Computed values

* orthorhombic niobium tetraiodide (NbI₄) [No. 36]: r2SCAN+rVV10 hole effective mass along the a axis 0.37 m_0, hole effective mass along the b axis 3.0 m_0
* rhombohedral Hf₂Mn₃Ni [No. 166]: DFT (r2SCAN) cell volume per atom 15.4 Å^3/atom
* tetragonal aluminum fluoride (AlF₃) [No. 129], V_F, on the 8j site with fractional coordinates 0.12, 0.12, 0.09: r2SCAN with HSE06 band edges E_ZPL (hole capture, initial charge 0) 7.55 eV, lattice relaxation energy for hole capture by the 0 charge state 2.52 eV, mean energy of the phonons coupled to hole capture by a centre of charge 0 61 meV, lower limit on the Huang–Rhys factor for hole capture by a center of charge 0 41.2, classical activation energy for non-radiative capture of a hole by the defect with charge 0 2.51 eV, E_em (radiative h⁺ capture, initial charge 0) 5.03 eV
* beta-FeP4 [C2/c], (010) surface, ending in FeP2 over 2 P, from the bulk band edges: DFT (r2SCAN) valence band maximum below the vacuum level 5.33 eV